Calculated properties

- K2NiF4-type calcium orthosilicate, substitutional bismuth on the calcium site (Bi_Ca), substitution level 1/18: r2SCAN meta-GGA (remark: doubtful) highest spin moment of any atom 0.172 Bohr magnetons
- elpasolite CrNaRb₂F₆, (110) slab, 8.9 Å thin film: r2SCAN meta-GGA highest spin moment of any atom 2.546 Bohr magnetons
- Sr2CoAsO6 (I4/m): r2SCAN meta-GGA (remark: not the ground state) highest spin moment of any atom 3.002 Bohr magnetons
- Ni₂MgO₃ (C2/m): HSE06 hybrid DFT highest spin moment of any atom 1.738 Bohr magnetons
- V2SSe3 (Pmn21), -1.5% biaxial strain in the (001) plane: rev-vdW-DF2 highest spin moment of any atom 0.000 Bohr magnetons, E_strain 4.520 meV/atom, average in-plane stress (σxx + σyy)/2 (tensile > 0) -2.145 GPa
- FeSr₂AsO₆ (I4/m), FM: HSE06 hybrid DFT highest spin moment of any atom 4.201 Bohr magnetons, median energy of optical transitions 9.697 eV